DFT results

compound  theory  bulk modulus K [GPa]  expt.
alpha-Sr  vdW-DF-cx  12  bulk modulus = 12 GPa (fcc)